Calculations on Ni2FeTi (P4/mmm, #123) with r2SCAN yield a color coordinate L* of 84, an a* coordinate in CIELAB color space of -2, a CIELAB b* (+ yellow, − blue) of 4 and a C*ab of 4. Calculations on ZnRh3Mg2 (Cmmm, #65) with r2SCAN yield a color coordinate L* of 76, an a* coordinate in CIELAB color space of 2, a CIELAB b* (+ yellow, − blue) of 0.00 and a C*ab of 2. Calculations on TlLa5Te4 (I4/m) with r2SCAN+rVV10 yield a color coordinate L* of 63, an a* coordinate in CIELAB color space of 4, a CIELAB b* (+ yellow, − blue) of 17 and a C*ab of 17. With r2SCAN, we obtain for CaAl2Ge2 (P-3m1) a color coordinate L* of 74, an a* coordinate in CIELAB color space of -1, a CIELAB b* (+ yellow, − blue) of -6 and a C*ab of 6. With r2SCAN+rVV10, we obtain for InGa2Te4 (P-42m) a color coordinate L* of 62, an a* coordinate in CIELAB color space of -3, a CIELAB b* (+ yellow, − blue) of -5 and a C*ab of 6. With r2SCAN, we obtain for Mn2TaTi (P4/mmm, #123) a color coordinate L* of 79, an a* coordinate in CIELAB color space of -2, a CIELAB b* (+ yellow, − blue) of -3 and a C*ab of 3. Calculations on AgRuCa4 (C2/c, #15) with r2SCAN yield a color coordinate L* of 81, an a* coordinate in CIELAB color space of 1, a CIELAB b* (+ yellow, − blue) of 6 and a C*ab of 6. With r2SCAN+rVV10, we obtain for Ba2ScP2 (Ibam) a color coordinate L* of 55, an a* coordinate in CIELAB color space of -1, a CIELAB b* (+ yellow, − blue) of -9 and a C*ab of 9. With r2SCAN, we obtain for SnRh2Y6 (Immm, #71) a color coordinate L* of 77, an a* coordinate in CIELAB color space of -2, a CIELAB b* (+ yellow, − blue) of 3 and a C*ab of 4. With r2SCAN, we obtain for SnGaY2 (Amm2, #38) a color coordinate L* of 72, an a* coordinate in CIELAB color space of -2, a CIELAB b* (+ yellow, − blue) of 2 and a C*ab of 2. Calculations on Zn4IrRh5 (P4/mmm, #123) with r2SCAN yield a color coordinate L* of 83, an a* coordinate in CIELAB color space of 1, a CIELAB b* (+ yellow, − blue) of 2 and a C*ab of 3. With r2SCAN, we obtain for AlGa2Au4Y (R-3m, #166) a color coordinate L* of 83, an a* coordinate in CIELAB color space of 0.00, a CIELAB b* (+ yellow, − blue) of 2 and a C*ab of 2. With r2SCAN, we obtain for Pt6Mg2B (P4/mmm, #123) a color coordinate L* of 87, an a* coordinate in CIELAB color space of -2, a CIELAB b* (+ yellow, − blue) of 6 and a C*ab of 6. With r2SCAN, we obtain for PbHgCa (P6_3/mmc, #194) a color coordinate L* of 86, an a* coordinate in CIELAB color space of 1, a CIELAB b* (+ yellow, − blue) of 4 and a C*ab of 4. With r2SCAN, we obtain for Bi2Ag2BaO6 (C2/m, #12) a color coordinate L* of 42, an a* coordinate in CIELAB color space of 0.00, a CIELAB b* (+ yellow, − blue) of 1 and a C*ab of 1. Calculations on La2IrTe (R3m) with r2SCAN+rVV10 yield a color coordinate L* of 69, an a* coordinate in CIELAB color space of 0.00, a CIELAB b* (+ yellow, − blue) of -6 and a C*ab of 6.